DFT results

DFT-HSE06 predicts that the rhombohedral Cu2NiMn3O8 (01-12) surface (space group R-3m) (outermost layer 2 O, subsurface NiMn, from the bulk band edges) has a valence band maximum below the vacuum level of 5.12 eV. DFT-PBEsol predicts that the monoclinic In2Al3P5 (100) surface (space group C2) (film thickness 8.9 Å) has a valence band maximum below the vacuum level of 4.67 eV. DFT-PBEsol predicts that an O_S center in a sheet of BiSF (dopant: O, 8.33%) (remark: doubtful) has a valence band maximum below the vacuum level of 7.01 eV. DFT-r2SCAN gives the tetragonal AgCdGaSe3 (110) surface (space group I-42d) a valence band maximum below the vacuum level of 5.91 eV. DFT-HSE06 predicts that the double perovskite Cs2NaBiF6 (100) surface (outermost layer NaBiF4, subsurface Cs2F2, from the bulk band edges) has a valence band maximum below the vacuum level of 6.48 eV. r²SCAN+rVV10 predicts that the tetragonal AgInTe2 (110) surface (space group I-42d) (outermost layer AgInTe2, subsurface AgInTe2, from the bulk band edges) has a valence band maximum below the vacuum level of 5.17 eV. DFT-HSE06 predicts that the tetragonal Zr3SiO8 (001) surface (space group I-42m) (outermost layer 2 O, subsurface ZrSi, from the bulk band edges) has a valence band maximum below the vacuum level of 8.66 eV. DFT-HSE06 predicts that the orthorhombic BaNiPdO4 (110) surface (space group Imma) (outermost layer a half-occupied layer of Ba, subsurface 2 O, from the bulk band edges) has a valence band maximum below the vacuum level of 4.04 eV. DFT-HSE06 predicts that the (0001) surface of Ba3SrNb2O9 (space group P-3m1) (ending in half a plane of Sr over BaO3, from the bulk band edges) has a valence band maximum below the vacuum level of 3.42 eV. r²SCAN+rVV10 gives the (001) surface of Rb2AgAsS4 (space group P-1) (ending in S over Rb, from the bulk band edges) a valence band maximum below the vacuum level of 4.54 eV. DFT-HSE06 gives the chalcopyrite ZnSnAs2 (110) surface (outermost layer As, subsurface ZnSn, from the bulk band edges) a valence band maximum below the vacuum level of 5.20 eV. DFT-HSE06 gives the triclinic PtSi3P2 (014) surface (space group P1) (outermost layer Si0.5P0.5 (out of PtSi3P2), subsurface PtSi3P2, from the bulk band edges) a valence band maximum below the vacuum level of 5.71 eV. r²SCAN+U predicts that the monoclinic Cu2NiCl6 (001) surface (space group C2/m) has a valence band maximum below the vacuum level of 7.25 eV. DFT-r2SCAN gives a freestanding sheet of In4TeSe2S a valence band maximum below the vacuum level of 6.11 eV. DFT-HSE06 gives the monoclinic KLiYF5 (100) surface (space group P2_1/c) (outermost layer KF, subsurface F, from the bulk band edges) a valence band maximum below the vacuum level of 9.33 eV. DFT-HSE06 gives the trigonal LaInWO6 (10-12) surface (space group P-31c) (outermost layer O, subsurface 2 O, from the bulk band edges) a valence band maximum below the vacuum level of 7.90 eV.